Calculations on Zn$_{2}$CdNi$_{2}$Se$_{5}$ (I$\bar{4}$m2) with optB88-vdW (remark: doubtful: it includes the strain energy of another functional's geometry) yield a formation enthalpy of -0.4 eV atom⁻¹.

Calculations on CdLiKO$_{2}$ (C2/m) with DFT-r2SCAN yield a formation enthalpy of -1.5 eV atom⁻¹.

Calculations on HfZnN$_{2}$ (I4$_{1}$/amd) with DFT-PBEsol yield a formation enthalpy of -1.1 eV atom⁻¹.

With r2SCAN+U+rVV10, we obtain for beta-platinum dioxide (Pnnm) (no spin) a formation enthalpy of -0.7 eV atom⁻¹. When PtO2 (phase not stated) is measured, the formation enthalpy is -134 kJ/mol (298 K).

Calculations on CaLa2Te4 (I-42d) with DFT-HSE06 yield a formation enthalpy of -1.8 eV atom⁻¹.

Calculations on Al$_{3}$Zn$_{3}$Sb$_{2}$AsSe$_{3}$ (Cm) with DFT-PBEsol yield a formation enthalpy of -0.4 eV atom⁻¹.

With DFT (LDA), we obtain for Al$_{3}$NiPtCo (P4mm) (remark: doubtful: it includes the strain energy of another functional's geometry) a formation enthalpy of -0.8 eV atom⁻¹.

Calculations on α-beryllium bromide with HSE06+D3 yield a formation enthalpy of -1.1 eV atom⁻¹. When it is measured, the formation enthalpy is -356 kJ/mol (298 K).

With DFT-PBEsol, we obtain for CaAg2Sn2 (I4/mmm) a formation enthalpy of -0.3 eV atom⁻¹.

With DFT-HSE06, we obtain for Ni$_{7}$Fe (P$\bar{6}$m2) a formation enthalpy of -0.1 eV atom⁻¹.

With DFT-r2SCAN, we obtain for La3Ge (Pnma) a formation enthalpy of -0.6 eV atom⁻¹.

Calculations on TaPt2Al5 (I4/mmm) with AM05 (remark: doubtful: it includes the strain energy of another functional's geometry) yield a formation enthalpy of -0.6 eV atom⁻¹.

With r2SCAN+rVV10, we obtain for ZnBe$_{5}$As$_{2}$Se$_{3}$ (Imm2) a formation enthalpy of -0.6 eV atom⁻¹.

With DFT-PBEsol, we obtain for HfBaSb$_{2}$O$_{8}$ (C2/m) (remark: doubtful: two programs disagree under PBEsol) a formation enthalpy of -2.1 eV atom⁻¹.

Calculations on CrZr$_{5}$N$_{6}$ (C2/m) with DFT-HSE06 (remark: not the ground state) yield a formation enthalpy of -1.6 eV atom⁻¹.

With DFT-r2SCAN, we obtain for SnAl$_{2}$Ga$_{4}$ (P$\bar{1}$) a formation enthalpy of 0.1 eV atom⁻¹.

With DFT-r2SCAN, we obtain for ZnCo$_{5}$Hf$_{4}$ (P4/mmm) a formation enthalpy of -0.3 eV atom⁻¹.

With MS2, we obtain for GaTa$_{3}$ (Pm$\bar{3}$n) (remark: doubtful: it includes the strain energy of another functional's geometry) a formation enthalpy of -0.1 eV atom⁻¹.

Calculations on Zn$_{15}$Cu$_{2}$La$_{2}$ (R$\bar{3}$m) with DFT-r2SCAN yield a formation enthalpy of -0.3 eV atom⁻¹.

Calculations on Fe4CoCu3B4 (Amm2) with PET-OMat-S (machine-learned potential) yield a formation enthalpy of -0.1 eV atom⁻¹.

Calculations on BiCdSrBaSb (Cmc2$_{1}$) with r2SCAN+rVV10 yield a formation enthalpy of -1.0 eV atom⁻¹.

With DFT-r2SCAN, we obtain for RbNpF6 (R-3) a formation enthalpy of -3.5 eV atom⁻¹.

With vdW-DF-cx, we obtain for Fe$_{5}$Mo (C2/m) (remark: doubtful: it includes the strain energy of another functional's geometry) a formation enthalpy of 0.0 eV atom⁻¹.

Calculations on a chemically disordered alloy of Pb$_{0.733}$Sc$_{0.267}$S (Fm$\bar{3}$m) with r2SCAN+rVV10 (remark: The cell didn't keep the structure that is given, since its atoms moved up to 1.2 Å from their sites and it was strained by 10%, so its values are those of a distorted form) yield a formation enthalpy of -1.0 eV atom⁻¹.